DFT results

We ran HISS on rhombohedral VMgN₂ (space group R-3m) (spins alternating (11-20) planes) (remark: doubtful: it includes the strain energy of another functional's geometry) and found that its total energy referenced to the ferromagnetically initialised calculation is 68.01 meV per V atom.

We ran r2SCAN+rVV10 on trigonal V₂ZrSe₄Te₂ (space group P3m1) (spins alternating (10-10) planes) (remark: doubtful: it includes the strain energy of another functional's geometry) and found that its total energy referenced to the ferromagnetically initialised calculation is 42.67 meV per V atom.